Calculated properties

Within r2SCAN meta-GGA, orthorhombic Ta₂LuLaN₄O₂ (Fmm2) is found to have a mean electron mass of 0.46 electron masses.
cubic NpPbRb₂O₆ (Fm3̄m) was studied in r2SCAN meta-GGA, where its mean electron mass equals 1.80 electron masses.
monoclinic PbInTlHgBr₄ (Cm) was studied in MS0, where its mean electron mass equals 0.40 electron masses.
Within DFT-LDA, monoclinic ScBr₂I (C2/m) (biaxially strained by +2.4% in the (001) plane) (remark: doubtful) is found to have a mean electron mass of 1.68 electron masses.
rhombohedral BaSbO₃ (R3̄) was studied in DFT (PBEsol), where its mean electron mass equals 0.29 electron masses.
Within DFT (PBEsol), KLi4CuO2Se (P4/mmm) is found to have a mean electron mass of 0.82 electron masses.
Within r2SCAN meta-GGA, rhombohedral Nb₂KRbO₆ (R3m) is found to have a mean electron mass of 0.94 electron masses.
Within r²SCAN+U+rVV10, monoclinic VCaBr₄ (C2/m) is found to have a mean electron mass of 3.40 electron masses.
Within r²SCAN+rVV10, C20H20Br4I2N4 (P-1) is found to have a mean electron mass of 2.70 electron masses.
Within r²SCAN+rVV10+SOC, LiSc2BiO6 (R3) (-2.25% biaxial strain in the (0001) plane, other dimensions held) is found to have a mean electron mass of 0.76 electron masses.
trigonal SnMnF₆ (P312) was studied in r²SCAN+U, where its mean electron mass equals 0.60 electron masses.
tetragonal InCs₂Cl₅ (P4/mmm) was studied in HSE06 hybrid DFT, where its mean electron mass equals 0.62 electron masses.
rhombohedral BiScS₃ (R3c) (biaxially strained by -1% in the (0001) plane) was studied in HSE06 hybrid DFT, where its mean electron mass equals 0.64 electron masses.
Within HSE06 hybrid DFT, monoclinic AuKRbSb (P2₁/m) is found to have a mean electron mass of 0.36 electron masses.
triclinic C₇H₇NO₅S (P1̄) was studied in r²SCAN+rVV10, where its mean electron mass equals 6.50 electron masses.
Within r2SCAN meta-GGA, tetragonal Zn₃Ba₂As₂O₂ (I4/mmm) is found to have a mean electron mass of 0.23 electron masses.
Within r2SCAN meta-GGA, tetragonal MgBaO₂ (P4/nmm) is found to have a mean electron mass of 0.53 electron masses.
monoclinic Sr(OH)Br (strontium hydroxide bromide) (C2/m) was studied in r2SCAN meta-GGA, where its mean electron mass equals 0.38 electron masses.
tetragonal GaBN₂ (P4̄m2) (uniaxial strain ∥ [110]: +2%) was studied in DFT (PBEsol) (remark: doubtful: the result may have an error that comes from the set-up or the analysis), where its mean electron mass equals 0.46 electron masses.
Within DFT-LDA, 2H-molybdenum ditelluride (biaxially strained by +0.75% in the (112̄0) plane) (remark: doubtful) is found to have a mean electron mass of 0.45 electron masses.
monoclinic C₁₇H₁₀Br₂F₂N₆ (P2₁/m) was studied in r²SCAN+rVV10, where its mean electron mass equals 11.00 electron masses.
Within r2SCAN meta-GGA, triclinic CuPbTl₂F₆ (P1̄) is found to have a mean electron mass of 11.00 electron masses.
Within DFT (PBEsol), tetragonal CaFeO₄ (calcium ferrate(VI)) (I4₁/a) is found to have a mean electron mass of 2.18 electron masses.
Within r2SCAN meta-GGA, Ba2Cu3F10 (C2/m) is found to have a mean electron mass of 48.00 electron masses.
Within HSE06 with spin-orbit coupling where it matters, over all directions, monoclinic As2Se3 (P21/c) (carriers: electrons) is found to have a mean electron mass of 0.83 electron masses. Experiment gives As2Se3 (phase not stated) an electron mass of 0.36 m_e.
Within SG4, PoSe2 (C2/m) (remark: doubtful) is found to have a mean electron mass of 0.17 electron masses.
LaAuSnTe3 (Cmcm) was studied in r²SCAN+rVV10, where its mean electron mass equals 0.36 electron masses.
Within r²SCAN+U, orthorhombic VScO₃ (Pnma) is found to have a mean electron mass of 5.70 electron masses.
hexagonal InSeBr (indium selenide bromide) (P6₃mc) was studied in rev-vdW-DF2, where its mean electron mass equals 0.17 electron masses.
monoclinic TaAmBa₂O₆ (C2/m) was studied in r2SCAN meta-GGA, where its mean electron mass equals 4.00 electron masses.
RbK4CuAs2 (P63/mmc) was studied in r²SCAN+rVV10, where its mean electron mass equals 0.25 electron masses.